POBr3 (Pnma), (011) surface by r²SCAN+rVV10 => E_surf 0.15 J/m^2
KInBr4 (Pnna) by r²SCAN+rVV10 => specific heat at constant volume at 298 K 0.307 kJ/(kg K)
Ta2O3(TeO3)2 (P2_1/c), Te(i) defect, under the most favorable growth conditions for the defect by r²SCAN with HSE06 band edges (remark: further charges may be stable) => E_form (E_F at midgap) 1.80 eV
TaRuCoZn (F-43m) by HISS => lowest ω_opt(Γ) (< 0 if imaginary) 188.1 1/cm
Cs3UPu2Se6 (C2/m) by r²SCAN+rVV10 => enthalpy of formation -1.77 eV/atom
As2OS2 (P1), at T = 300 K by r²SCAN+rVV10 => frequency at 50% cumulative lattice thermal conductivity 38 1/cm, frequency at 90% cumulative lattice thermal conductivity 299 1/cm
Ca2Pt4AlSi3 (P-4m2) by r²SCAN => partial DOS of Ca 3d states at E_F per eV and Ca atom 0.43, partial DOS of Pt 5d states at E_F per eV and Pt atom 0.40, partial DOS of Al 3p states at E_F per eV and Al atom 0.43, partial DOS of Si 3p states at E_F per eV and Si atom 0.49
Ce2AmN3 (Immm) by r²SCAN => largest sphere-integrated spin magnetisation 5.73 Bohr magnetons